Task: estimate the BEEF-vdW result for Ba2Sr3Ca in Amm2.
Answer: unit cell volume (Z = 2) 670.9 Å³ and volume per atom 55.90 Å³

Q: What does PET-OMat-S (machine-learned potential) give for La$_2$Cu$_3$Al$_4$Ge in P$\bar{4}$m2?
A: The unit cell volume is 191.7 Å³ and the number of atoms in the cell is 10.